DFT results

crystal	space group	functional	S_vib at 50 K [J/(mol K)]	S_vib at 100 K [J/(mol K)]	S_vib at 200 K [J/(mol K)]	S_vib at 298 K [J/(mol K)]	S_vib at 600 K [J/(mol K)]	S_vib at 1000 K [J/(mol K)]	experiment
Ti4GeC3 MAX phase	-	r²SCAN	4.8	24.8	80.0	131.2	248.8	344.8	-
B4 magnesium selenide (MgSe)	-	r²SCAN+rVV10	8.2	22.4	47.0	64.4	97.8	122.8	MgSe (rock salt, Fm-3m): standard entropy = 62.76 J/(mol K) (298 K)
cesium diuranate (Cs2U2O7)	C2/m	r²SCAN	55	130	248	333	506	641	standard entropy = 327.75 J/(mol K) (298.15 K, adiabatic calorimetry)
VSbO5	C2/c	r²SCAN	9.8	32.9	84.0	128.8	228.2	311.5	-